Computed values

compound & symmetry & method & N(EF) [per eV per atom] \\
\hline
Pd15Zn4Bi & #123 & r²SCAN & 0.85 \\
Pd8Sn2B & #71 & r²SCAN & 0.35 \\
UTaN2 & Pnma & r²SCAN & 0.43 \\
Mg2MoRh3 & #123 & r²SCAN & 0.66 \\
CaPt2Si3 & #12 & r²SCAN & 0.21 \\
Ba7Ru4O15Br2 & R-3m & r²SCAN & 0.079 \\
In7Ga2 & P-31m & r²SCAN & 0.40 \\
SrPdGe2 & Cmcm & r²SCAN & 0.44 \\
Sc3TiRu4 & #166 & r²SCAN & 0.66 \\
La3Ni2Si4 & #12 & r²SCAN & 0.51 \\
CaCuIn & #189 & r²SCAN & 0.53 \\
La3CoGe3 & #12 & r²SCAN & 0.54 \\
Co5RhIr4 & #2 & r²SCAN & 0.76 \\
DyOsB4 & Pbam & r²SCAN & 0.13 \\
BaSr5Au3 & #10 & r²SCAN & 0.57 \\
Ag14InSb & #38 & r²SCAN & 0.25 \\